Calculated properties

With revTPSS, we obtain for CrCl3 (C2/m) a formation energy per atom of -1.19 eV per atom. In the lab, it shows a formation enthalpy of -560 kJ/mol (monoclinic).
Calculations on NbOCl (R3m) with r2SCAN+rVV10 yield a formation energy per atom of -1.99 eV per atom.
Calculations on Ruddlesden-Popper ZrBa2O4 with DFT (r2SCAN) yield a formation energy per atom of -3.38 eV per atom.
With r2SCAN+rVV10, we obtain for Cs2ReBr4Cl2 (C2/m) a formation energy per atom of -1.39 eV per atom.